Computed values

At the DFT (r2SCAN) level, orthorhombic CaMn2PN (Cmcm) (for T = 300 K) shows a frequency at 50% cumulative lattice thermal conductivity of 87 cm-1 and a frequency at 90% cumulative lattice thermal conductivity of 180 cm-1.